Formula; Symmetry; Functional; Result
K₂HfF₆ (potassium hafnium fluoride); P6̄2m; DFT (r2SCAN); volume of the conventional unit cell (Z = 1) 122.5 Å³
Ba-Pd-Sn-Bi compound BaPdSnBi; Cmcm; r2SCAN+rVV10; volume of the conventional unit cell (Z = 4) 464.0 Å³